compound & symmetry & case & method & result \\
\hline
YGaN$_2$ & P3m1, trigonal & - & PBEsol & lowest Γ-point phonon frequency excluding acoustic modes (imaginary reported as negative) 119.4 1/cm; mean linear thermal expansivity at 300 K 5.304 10⁻⁶/K; linear thermal expansion coefficient perpendicular to the c axis at 300 K 10.40 10⁻⁶/K; CTE ∥ c at 300 K -4.892 10⁻⁶/K; Grüneisen constant γ at 300 K 0.921; C$_p$ at 300 K 78.56 J/(mol K) \\
Ra$_2$SrMoO$_6$ & I4/m, tetragonal & - & r2SCAN, harmonic & edge wavenumber ratio ν$_{high}$/ν$_{low}$ for the first gap in the r2SCAN lattice vibration spectrum (1 in the absence of a gap) 1.33; E$_{ZPE}$ (r2SCAN) 49.9 meV atom⁻¹; r²SCAN-calculated S$_{vib}$ at 298 K 289 J/(mol K) \\
BaAgCu$_3$Se$_3$ & Cmcm, orthorhombic & element: Cu & PBEsol, harmonic & upper bound over lower bound of the lowest phononic bandgap from DFT-PBEsol (taken as 1 without a gap) 1.34; PBEsol zero-point energy 21.9 meV atom⁻¹; PBEsol vibrational entropy S$_{vib}$ at 298 K 346.4 J/(mol K); Cu-projected mean phonon frequency from PBEsol 122 1/cm; average force constant of the Cu atoms from DFT-PBEsol 73 N/m; Cu RMS thermal displacement per Cartesian direction at 0 K from PBEsol 0.0554 Å \\
NiMnO$_2$ & R$\bar{3}$m, rhombohedral & - & a learned potential, quasi-harmonic to first order, at constant pressure, on a structure that the potential relaxed and DFT didn't & heat capacity at constant pressure at 300 K by a learned potential 84.0 J/(mol K) \\